crystal; space group; functional; remark; electronic part of the linear electro-optic coefficient r11 [pm/V]; electronic part of the linear electro-optic coefficient r13 [pm/V]; electronic part of the linear electro-optic coefficient r51 [pm/V]; electronic part of the linear electro-optic coefficient r33 [pm/V]
Ge3N4; P31c; r²SCAN; signs depend on the cell's orientation; -0.29; 0.29; 0.29; -0.20